## Ba2CuScO4 (P4/mmm)
DFT-r2SCAN results
unit cell volume (Z = 1): 135.8 Å³

## Magnéli phase Ti4O7
DFT-r2SCAN results
unit cell volume (Z = 2): 233.9 Å³